Simulation summary

crystal & space group & theory & result \\
\hline
LaMg2 & Fd-3m & SCAN & unit cell volume (Z = 8) 669.4 Å³ \\
Pd$_4$ZnAl$_3$ & No. 229 & DFT-r2SCAN & volume of the conventional unit cell (16 atoms) 226.1 Å³ \\
Na6MgSeS3 & Cmc21 & DFT-r2SCAN & conventional cell volume 1006 Å³; number of atoms in the cell 44 \\
Mg$_2$CuGaSe$_4$ & No. 82 & DFT-r2SCAN & unit cell volume 383.4 Å³; number of formula units Z 2 \\
(PH$_3$S)(PH$_3$Se) & No. 2 & r²SCAN+D4 & cell volume (Z = 2) 307.0 Å³; volume per atom 15.35 Å³ \\
MgCdS$_2$ & No. 26 & r²SCAN+rVV10 & volume of the unit cell 189.8 Å³; number of formula units Z 2 \\
half-Heusler MgNiBi & - & DFT-PBE & conventional cell volume (Z = 4) 247.1 Å³; volume per atom 20.59 Å³ \\
HfMoSe2Te2 & P-6m2 & r²SCAN+rVV10 & cell volume (6 atoms) 150.6 Å³ \\
Ag$_2$HgI$_4$ & No. 111 & PET-MAD-S 1.6 (machine-learned potential) & unit cell volume 267.1 Å³; number of atoms in the cell 7; volume per atom 38.15 Å³ \\
PtIn2Te5 & P63mc & r²SCAN+rVV10 & conventional cell volume 455.4 Å³; number of atoms in the cell 16 \\
Y$_2$SnTe$_4$ & No. 12 & DFT-r2SCAN & cell volume 502.0 Å³; number of atoms in the cell 14 \\
Li$_3$TaSe$_3$S & No. 8 & PET-OMAD-S (machine-learned potential) & conventional cell volume 379.3 Å³; number of atoms in the cell 16 \\
NaBiO$_2$ & No. 15 & r²SCAN+rVV10 & conventional cell volume (Z = 4) 241.9 Å³; volume per atom 15.12 Å³ \\
C4H6O2S2 & P-1 & rVV10 & conventional cell volume 293.9 Å³; number of atoms in the cell 28; volume per atom 10.49 Å³ \\
K6InBi3 & P-1 & r²SCAN+rVV10 & unit cell volume (Z = 2) 841.8 Å³ \\
HfSiO4 & I41/amd & DFT-HSE06 & volume of the unit cell 259.0 Å³; number of formula units Z 4; volume per atom 10.79 Å³ \\